DFT results

We ran r2SCAN meta-GGA on ScO (space group Pmmn) and found that its daylight through a 10 nm film is 68 %, its width of hyperbolic range is 0.19 eV and its mean interband ε2 from 800 to 2500 nm is 8.2.